First-principles data

| crystal | space group | theory | result | observed |
|---|---|---|---|---|
| triclinic C8H10Br3NO8Pb | P-1, triclinic | r2SCAN+rVV10 | formation energy relative to the convex hull 199 meV atom⁻¹; cohesive energy per atom 4.54 eV per atom; density ρ 3.26 g/cm³; spin-orbit-corrected formation energy per atom -0.653 eV per atom | - |
| rhombohedral Ca3SiO5 | R3m | DFT (r2SCAN) | formation energy relative to the convex hull 60 meV atom⁻¹; cohesive energy per atom 6.03 eV per atom; density ρ 3.13 g/cm³ | density = 3.224 g/cm³ (hexagonal) |
| hexagonal Ca2NAt | P6_3/mmc, hexagonal | DFT (r2SCAN) | formation energy relative to the convex hull 0.0 meV atom⁻¹; density ρ 5.30 g/cm³; spin-orbit-corrected formation energy per atom -1.169 eV per atom | - |
| CaLaFeSnO6 | Pc | r2SCAN+U | formation energy relative to the convex hull 30 meV atom⁻¹; density ρ 6.01 g/cm³; spin-orbit-corrected formation energy per atom -2.686 eV per atom | - |
| rhombohedral HgCaBr2 | R-3m, rhombohedral | r2SCAN+rVV10 | formation energy relative to the convex hull 98 meV atom⁻¹; cohesive energy per atom 3.11 eV per atom; density ρ 4.84 g/cm³; spin-orbit-corrected formation energy per atom -1.600 eV per atom | - |
| monoclinic RuAc2LiO6 | P2_1/c, monoclinic | DFT (r2SCAN) | formation energy relative to the convex hull 0.0 meV atom⁻¹; cohesive energy per atom 5.92 eV per atom; density ρ 8.65 g/cm³; spin-orbit-corrected formation energy per atom -2.715 eV per atom | - |
| monoclinic Rb2S2O3·H2O | C2/m, monoclinic | DFT (r2SCAN) | formation energy relative to the convex hull 44 meV atom⁻¹; cohesive energy per atom 3.81 eV per atom; density ρ 3.03 g/cm³ | - |
| Tl4Pd3Cl10 | I-42d | r2SCAN+rVV10 | formation energy relative to the convex hull 1 meV atom⁻¹; cohesive energy per atom 3.09 eV per atom; density ρ 5.72 g/cm³; spin-orbit-corrected formation energy per atom -0.934 eV per atom | - |